DFT results

Task: estimate the r2SCAN+D3(BJ)-ATM result for La₅Ge₂Te (Fmmm, orthorhombic).
Answer: mean density of states in a window of roughly ±0.4 eV centred on E_F 1.070 states/eV per atom

Q: What does GW (G0W0 from r2SCAN) give for BaSr5O6 (C2/m)?
A: The theoretical minimum direct band gap is 5.22 eV, the QP weight at the VBM is 0.76, the Z_CBM is 0.85, the theoretical band gap in the presence of spin-orbit coupling is 5.20 eV and the theoretical minimum direct band gap with spin-orbit coupling is 5.20 eV.